Computed values

Ba(XeF2)5(AsF6)2 [Fmmm]
functional: r²SCAN
Pugh ratio (K/G): 3.16
longitudinal sound velocity: 2.51 km s⁻¹
transverse acoustic velocity: 1.18 km s⁻¹
Debye velocity: 1.33 km s⁻¹
T_D: 150 K
κ_min: 0.39 W m-1 K-1

SrNb8O14 [Pbam]
functional: r2SCAN + spin-orbit coupling
remark: The undoped crystal's own electrons and holes change the coefficient by 10 μV/K or more up to 10¹⁸ per cm³ at 300 K, up to 10²⁰ at 600 K and up to 10²¹ at 900 K, and the second set's often at heavier doping and lower temperature too. Those values, of which some even have their sign reversed, hang on the gap, and on giving electrons and holes the same relaxation time. r2SCAN usually makes a gap too narrow. HSE06 gives these bands a gap of 0.92 eV
intrinsic conductivity normalised by the relaxation time τ at 300 K: 0.0025 ×10¹⁸ per Ω m s
intrinsic conductivity normalised by the relaxation time τ at 600 K: 0.29 ×10¹⁸ per Ω m s
intrinsic conductivity normalised by the relaxation time τ at 900 K: 1.6 ×10¹⁸ per Ω m s

Rb4Fe2S5 [P-1]
functional: r2SCAN+rVV10 and HSE06
vibrational frequency with the highest IR intensity: 343 cm⁻¹
integrated IR intensity (strongest peak): 345 km/mol
total intensity of the IR-active modes: 2016 km/mol
maximum polar LO phonon wavenumber: 397 cm⁻¹

SrYAgTe3 [Cmcm]
functional: r2SCAN+rVV10 shifted to the HSE06 gap
calculated absorption threshold measured from the band-gap energy: 0.33 eV
direct absorption onset at α = 10 μm⁻¹: 2.80 eV
absorption coefficient at 589 nm from direct transitions: 1.9 per μm
theoretical maximum power conversion efficiency of a 0.5 μm thick solar cell from direct absorption: 19.2 %